| Crystal | Symmetry | System | Functional | Result |
|---|---|---|---|---|
| Bi3SbS2Te4 | Pm, monoclinic | Ge dopant on a Sb site (Ge_Sb), 1/4 substitution | r2SCAN+D3(BJ) | theoretical widest gap near the Fermi level 0.481 eV; theoretical gap between filled and empty levels 0.000 eV |
| LiNbTe2 | P63/mmc | V substituting for Nb, 1 in 8 | HSE | theoretical widest gap near the Fermi level 0.643 eV; theoretical gap between filled and empty levels 0.643 eV |
| Li2PbSnS2Se2 | C2, monoclinic | As dopant on a S site (As_S), 1/8 substitution | r²SCAN | theoretical widest gap near the Fermi level 1.118 eV; theoretical gap between filled and empty levels 0.473 eV |
| Sc2InN3 | P2/m, monoclinic | - | HSE | theoretical widest gap near the Fermi level 1.918 eV; theoretical gap between filled and empty levels 1.918 eV |
| Rb2K4Tl2SeCl7 | P1, triclinic | intermediate pair configuration | HSE | theoretical widest gap near the Fermi level 2.613 eV; theoretical gap between filled and empty levels 2.613 eV; interaction energy of the pair (negative for attraction) -1.334 eV |
| B4P2AsSb | P-4m2, tetragonal | S dopant on an As site (S_As), 1/8 substitution | PBEsol+D3(BJ) | theoretical widest gap near the Fermi level 0.513 eV; theoretical gap between filled and empty levels 0.000 eV |
| InAl3P2As2 | R3m | Se substituting for P (site 3 of 4), 6.25% Se | r2SCAN+D3(BJ)-ATM | theoretical widest gap near the Fermi level 1.312 eV; theoretical gap between filled and empty levels 0.000 eV |
| Ga3Al4N7 | C2/m, monoclinic | neutral vacancy on the Al sublattice (V_Al) (site 2 of 2), supercell of 42 atoms | r2SCAN+rVV10 | theoretical widest gap near the Fermi level 2.859 eV; theoretical gap between filled and empty levels 0.000 eV |